Simulation summary

Q: What does r²SCAN give for monoclinic KCeP2S6 (space group No. 14)?
A: The cell volume V is 981.6 Å³, the number of atoms in the cell is 40 and the volume per atom is 24.54 Å³.